Calculations on sulfur replacing oxygen in monoclinic HfO₂ with HSE06 hybrid DFT (remark: S_O(+8) may not be converged; shallow levels aren't counted) yield a highest charge state in which the defect is stable of 8 e.